First-principles data

At the SCAN level, PbAl₂SnO₆ in P4/mmm shows a unit cell volume of 102.2 Å³ and a number of formula units Z of 1.